At the DFT-PBEsol level, YGa3 [P63/mmc] shows a unit cell volume of 149.8 Å³ and a number of atoms in the cell of 8.
At the HSEsol level, orthorhombic titanium vanadium oxide (TiVO4) [Pmc2_1] shows a unit cell volume of 128.8 Å³, a number of atoms in the cell of 12 and a volume per atom of 10.74 Å³.